r²SCAN with HSE06 band edges run on B6P in R-3m, S_P defect, in the growth limit that most favours this defect finished: defect formation enthalpy with the Fermi energy at midgap = 1.11 eV